[PET-OMat-S (machine-learned potential)] ordered Sn0.2Ge0.4Si0.4 [Imm2, orthorhombic]: unit cell volume (20 atoms) = 492.3 Å³
[MACE-MPA-0 (machine-learned potential)] TiRu2RhAl2 [P2/m, monoclinic]: unit cell volume (Z = 1) = 83.40 Å³, volume per atom = 13.90 Å³
[GGA-PBE] Fe3Au3O8 [R32]: cell volume V (hexagonal axes, 42 atoms) = 519.6 Å³
[r2SCAN+rVV10] Rb4Tl2PbHg8CdS16 [F222, orthorhombic]: cell volume = 3603 Å³, number of formula units Z = 4, volume per atom = 28.15 Å³
[r²SCAN] MnNi5 [Cmmm, orthorhombic]: conventional cell volume (12 atoms) = 131.8 Å³
[r2SCAN+rVV10] ZnAl4As4Se [R3m, rhombohedral]: unit-cell volume (hexagonal axes, Z = 3) = 680.4 Å³, volume per atom = 22.68 Å³
[r²SCAN] Sc3InB4Sb2 [P-3m1]: cell volume = 163.1 Å³, number of atoms in the cell = 10
[GGA-PBEsol] cubic BaTiO3: volume of the conventional unit cell (5 atoms) = 62.98 Å³